Simulation summary

At the hybrid DFT (HSE06) level, K2NbF4 (I4/mmm) (remark: doubtful: it relaxed to a cell whose proportions differ from the given one's by over 8%) shows a lowest optical phonon at the zone centre (negative if imaginary) of -134.3 cm⁻¹.